First-principles data

r²SCAN gives Ca5(AsO4)3F (P-1) an average Bader volume per Ca atom of 12.0 Å^3, an average Bader volume per As atom of 7.6 Å^3, an average Bader volume per O atom of 15.0 Å^3 and an average Bader volume per F atom of 17.2 Å^3.
r²SCAN gives Mg6Ga5 (C2/m, no. 12) an average Bader volume per Mg atom of 9.6 Å^3 and an average Bader volume per Ga atom of 32.7 Å^3.